Calculations on PdBF7 (#4) with r²SCAN yield a density of 3.19 g/cm³, an energy above competing phases of 54 meV/atom, a cohesive energy of 3.86 eV/atom and a states at Fermi level of 0.18 per eV per atom.
With EAM (force field), we obtain for AuCu I ((001)-plane biaxial strain: +1.5%, cell clamped out of plane) a lowest optical phonon at the zone centre (negative if imaginary) of 133.4 cm⁻¹.